Calculated properties

sodium tetrahydroxyborate (space group P2₁2₁2₁) | r²SCAN+rVV10 | total magnetic moment 0.00 μB/formula unit
NaBeP (space group P63/mmc) | HSEsol | total magnetic moment 0.00 μB/formula unit